DFT results

crystal; symmetry; theory; volume after relaxation with a machine-learning interatomic potential instead of DFT [Å^3/atom]; energy of formation ΔEf from a machine-learned interatomic potential at the geometry optimized with that potential rather than DFT [eV per atom]; ΔE_MLIP vs. competing phases (MLIP-relaxed, not DFT-relaxed) [meV/atom]
Y₃Ir₈Sn; P6₃/mmc; a learned potential, on a structure that the potential relaxed and DFT didn't; 17.72; -0.591; 80